Simulation summary

SnP₂O₆ (P2₁/c) | r²SCAN+rVV10 shifted to the HSE06 gap | index of refraction along b at a wavelength of 589 nm 1.75 | index of refraction at 589 nm along a principal axis tilted 11° from a 1.75 | n(589 nm) at 15° from c 1.76
ThMoTe₂O₉ (C2/c) | DFT (r2SCAN) | electron occupation of the 6d subshell per thorium atom 1.3 | Th 6d-band center vs. VBM (occupied states) -3.34 eV | electron occupation of the 5f subshell per thorium atom 0.6 | Th 5f-band center vs. VBM (occupied states) -2.16 eV | electron occupation of the 4d subshell per molybdenum atom 3.4 | Mo 4d-band center vs. VBM (occupied states) -4.02 eV
Y4Zn5Si6 (Cmc21) | DFT (r2SCAN) | formation enthalpy -0.55 eV/atom
amorphous Ta63Hf37 oxide | r²SCAN+rVV10 (remark: a learned potential made the glass) | mean Born effective charge of hafnium 5.24 e | mean Born effective charge of oxygen -2.47 e | mean Born effective charge of tantalum 5.98 e
alpha-Ga4GeO8 (C2/m) | DFT (r2SCAN) | static dielectric constant κ 10.1
ZrPd₃Zn₂ (P-3m1) | DFT (r2SCAN) | average Bader volume per Zr atom 12.8 Å^3 | average Bader volume per Pd atom 18.5 Å^3 | average Bader volume per Zn atom 12.4 Å^3
CaNiSi (C2/m) | DFT (r2SCAN) | unscreened Drude plasma frequency ħω_p 3.61 eV | smallest principal Drude plasma energy ħω_p 1.92 eV | lowest volume plasmon energy Ep 13.72 eV | plasmonic quality factor −ε1/ε2 at 633 nm 0.21 | solar absorptance αs (opaque) 48 % | visible light transmittance of a 10 nm film 39 %
Ga₅N₂AsSb₂ (I-4m2) | DFT (LDA) | DOS near EF (about ±0.2 eV) 0.147 states/eV per atom
Rb₄K₃F₈ (C2/m) | DFT (r2SCAN) | ρλ along the worst axis 121 ×10⁻¹⁶ Ω m² | current spin polarization -98 %
Al₄AsS₃ (I4/mmm) | optPBE-vdW | lowest zone-centre optic mode frequency (negative when imaginary) 46.49 cm⁻¹
Cu₂CdGeTe₂S₂ (C2), p-type conduction | r²SCAN + SOC (remark: The undoped crystal's own electrons and holes change the coefficient by 10 μV/K or more up to 10¹⁸ per cm³ at 600 K and up to 10¹⁹ at 900 K, and the second set's often at heavier doping and lower temperature too. Those values, of which some even have their sign reversed, hang on the gap, and on giving electrons and holes the same relaxation time. r2SCAN usually makes a gap too narrow. HSE06 gives these bands a gap of 0.97 eV) | thermopower at 300 K for a doping level of 1e+18 cm⁻³ 428 μV/K | thermopower at 300 K for a doping level of 1e+19 cm⁻³ 245 μV/K | thermopower at 300 K for a doping level of 1e+20 cm⁻³ 124 μV/K | thermopower at 300 K for a doping level of 1e+21 cm⁻³ 66 μV/K
PdPt₆Sb (P4/mmm) | DFT (r2SCAN) | average Bader charge of Pd 0.16 e | average Bader charge of Pt -0.21 e | average Bader charge of Sb 1.10 e
Ag₄Al₃ (P-1) | DFT (r2SCAN) | spectral width of the indefinite-permittivity range 0.00 eV | absorptive part ε2 of the interband dielectric function averaged from 800 to 2500 nm 46
ZnSnBiSb (Cc) | DFT (r2SCAN) | formation enthalpy -0.03 eV/atom
FeCo₂ (I4/mmm) | DFT (r2SCAN) | V/N 11.2 Å³ per atom
SrAg₂SiS₄ (I222) | DFT-PBEsol (remark: without LO-TO splitting) | highest optical phonon frequency at Γ 508 cm⁻¹
chalcopyrite BeGeAs₂, temperature: 300 | DFT (r2SCAN) | phonon thermal conductivity κph in the direction where it is highest, from the Boltzmann equation with r2SCAN at 300 K 45.92 W m⁻¹ K⁻¹ | mean κ_lat at 300 K with no phonon–isotope scattering (r2SCAN phonon BTE) 47.92 W m⁻¹ K⁻¹ | Γ_4ph/Γ_total of heat-carrying phonons at 300 K (r2SCAN, BTE) 6.0 % | Λ50 at 300 K (phonon BTE, r2SCAN) 327.8 nm | a-axis lattice thermal conductivity at 300 K (r2SCAN, phonon BTE) 45.92 W m⁻¹ K⁻¹ | r2SCAN lattice thermal conductivity κL in the b direction at 300 K from the phonon Boltzmann equation 45.92 W m⁻¹ K⁻¹
VCrNiPt (Pmmm) | DFT (r2SCAN) | V/N 13.0 Å³ per atom
Pb2TeO5 (C2/c), electrons | r²SCAN + SOC | thermopower at 300 K for a doping level of 1e+18 cm⁻³ -458 μV/K | thermopower at 300 K for a doping level of 1e+19 cm⁻³ -264 μV/K | thermopower at 300 K for a doping level of 1e+20 cm⁻³ -101 μV/K | thermopower at 300 K for a doping level of 1e+21 cm⁻³ -38 μV/K
CaW₂O₆ (Cmcm), non-spin-polarized | r²SCANh | ρ_calc 7.06 g/cc
La₂ZnSnS₅ (Cmc2₁) | r²SCAN + SOC (remark: The undoped crystal's own electrons and holes change the coefficient by 10 μV/K or more up to 10¹⁹ per cm³ at 900 K, and the second set's often at heavier doping and lower temperature too. Those values hang on the gap, and on giving electrons and holes the same relaxation time. r2SCAN usually makes a gap too narrow. HSE06 gives these bands a gap of 1.09 eV) | Seebeck coefficient at zero doping and T = 600 K -30 μV/K | Seebeck coefficient at zero doping and T = 900 K -63 μV/K
Ba₂Pt₆SnSi (C2/m) | DFT (r2SCAN) | C_abs/V of a small sphere in water (400–700 nm) 17 μm²/μm³ | C_abs/V of a small sphere in water (700–1350 nm) 5.9 μm²/μm³
Sr₂AmTaO₆ (P2₁/c) | DFT (r2SCAN) | me* at 12° from the ab-plane normal 3.8 m_0 | electron effective mass along a direction 12° from [100] 4.6 m_0 | me* along b 6.1 m_0
ZnSO₄ (I-4) | r²SCAN + SOC | Eg (r2SCAN+SOC) 5.33 eV
ZrMn₂P₂ (I4/mmm), (100) facet, 7.6 Å thick film | DFT (LDA) (remark: doubtful) | work function φ 4.71 eV
amorphous Sb20Ge14Se66 | r²SCAN+rVV10 (remark: a learned potential made the glass) | dielectric constant (electronic part) 8.17 | static dielectric constant 16.1
ScMnFe₂C (P4/mmm) | DFT (r2SCAN) | magnetization M 1.46 μB per atom
Ba₆PtAg₃ (P2₁/c) | DFT (r2SCAN) | bare plasma frequency ωpl 1.74 eV | square root of the mean-square Fermi velocity 2.68 ×10⁵ m/s | ρ0 × λ 46.4 ×10⁻¹⁶ Ω m² | min. plasma freq. 1.44 eV | maximum plasma frequency 1.98 eV | ρλ product along the best axis 38.2 ×10⁻¹⁶ Ω m²
C₃₀H₂₄CoN₄O₈ (P-1) | hybrid DFT (HSE06) | calculated electronic band gap 3.30 eV
wurtzite AlN (P6₃mc), Y_Al-V_N associate | PBE0 (remark: at or just beyond a band edge in HSE06) | transition level ε(2-/3-) measured from the VBM 6.18 eV | transition level ε(2-/3-) measured down from the CBM 0.14 eV
CaAu₂Zn (Pnma) | DFT (r2SCAN) | average Bader volume per Ca atom 13.5 Å^3 | average Bader volume per Au atom 26.1 Å^3 | average Bader volume per Zn atom 15.2 Å^3
Sr2BN2F (Pnma), F on N's site, site 4c at 0.32 0.25 0.73, in the growth that favours it most | r²SCAN with HSE06 band edges (remark: further charges may be stable) | defect formation energy E^f for a mid-gap Fermi level 1.71 eV